r2SCAN+rVV10 gives amorphous Si75Zr18Al7 oxynitride with 50% N (remark: a learned potential made the glass) a density of 3.411 g/cm³, a Young's modulus of 159.839 GPa, a mean coordination of the cations of 4.359, a mean bond length of 1.823 Å and a formation energy of -2.074 eV/atom. HSE06+SOC predicts that the Ga0.875Al0.125As/Al0.875In0.125P interface, pseudomorphic on GaAs(001) has an electron barrier from the first layer into the second of -0.268 eV, a hole barrier from the first layer into the second of 0.778 eV, a calculated first layer's gap of 1.44 eV and a calculated second layer's gap of 1.95 eV. vdW-DF-cx gives PdSn4 (space group Ccce) a density of states within about 0.4 eV of the Fermi level of 0.393 states/eV per atom. r²SCAN gives a Ni2RhTi(101) slab (space group P4/mmm) a work function of 4.11 eV. r²SCAN predicts that BaLa2O14Te5 (space group C2/c) has a quadrupole coupling size (La) of 20.9 MHz and a highest NQR line (La) of 4.03 MHz. r²SCAN predicts that GeRhTe (space group Pbca) has a density of 8.45 g/cm³, an energy above competing phases of -51 meV/atom and a cohesive energy of 4.38 eV/atom. r²SCAN predicts that Ag4Ge3Sr (space group P4/mmm) has a density of states within about 0.2 eV of the Fermi level of 0.350 states/eV per atom. HSE06 predicts that neutral antisite Se on the Hg sublattice in AlGaHgS3Se (space group P1) (35-atom cell, from the pure elements) (remark: doubtful: it includes the strain energy of another functional's geometry) has a defect formation energy of 2.19 eV.